Simulation summary

When orthorhombic MnNiF₄ [Cmmm] is calculated with GGA-PBEsol, the volume of the conventional unit cell is 141.2 Å³ and the number of atoms in the cell is 12.
When L12 Pt3Sn [Pm-3m] is calculated with r2SCAN-L, the cell volume (Z = 1) is 66.85 Å³.
When rhombohedral HgGa₂Se₂ [R-3m] is calculated with rev-vdW-DF2, the volume of the unit cell (hexagonal axes, Z = 3) is 411.3 Å³.
When tetragonal ScNb₄C₄ [I4/m] is calculated with r²SCAN, the unit-cell volume is 229.1 Å³, the number of atoms in the cell is 18 and the volume per atom is 12.73 Å³.
When R-niobium(V) oxide [C2/m] is calculated with r²SCAN, the cell volume V is 196.4 Å³ and the number of atoms in the cell is 14.
We ran r²SCAN on tetragonal KNaAl₂Si₂ [P4mm] and found that its cell volume is 140.0 Å³, its number of formula units Z is 1 and its volume per atom is 23.34 Å³.
When orthorhombic ordered Al₀.₅In₁.₅O₃ [Imm2] is calculated with GGA-PBEsol, the volume of the conventional unit cell is 506.0 Å³, the number of atoms in the cell is 40 and the volume per atom is 12.65 Å³.
When tetragonal MoInO₄ [I4₁md] is calculated with r²SCAN, the unit cell volume (Z = 4) is 288.4 Å³.
We ran GGA-PBEsol on rhombohedral K₄ZnSb₂ [R-3m] and found that its cell volume (hexagonal axes, 21 atoms) is 874.7 Å³.
We ran r²SCAN on rhombohedral Gd₂NiRu₃ [R-3m] and found that its unit cell volume (hexagonal axes, Z = 3) is 309.6 Å³ and its volume per atom is 17.20 Å³.
We ran TM on ScAuPd [P4/mmm] and found that its conventional cell volume (Z = 2) is 103.8 Å³ and its volume per atom is 17.30 Å³.
When monoclinic zirconium dioxide is calculated with PET-OMat-S (machine-learned potential), the volume of the unit cell is 144.4 Å³ and the number of formula units Z is 4.
When Ge4Sn [I-4m2] is calculated with GFN1-xTB (tight binding), the unit cell volume (20 atoms) is 516.0 Å³.
When orthorhombic RuCoNi [Pmm2] is calculated with GGA-PBEsol, the conventional cell volume (Z = 2) is 68.89 Å³.
When wurtzite aluminum arsenide [P6₃mc] is calculated with PBE+D3(BJ)-ATM, the volume of the conventional unit cell is 91.16 Å³, the number of formula units Z is 2 and the volume per atom is 22.79 Å³.
We ran PET-OMAD-S (machine-learned potential) on orthorhombic Tl₂Ga₂SeTe₃ [Pma2] and found that its unit-cell volume is 456.3 Å³ and its number of formula units Z is 2.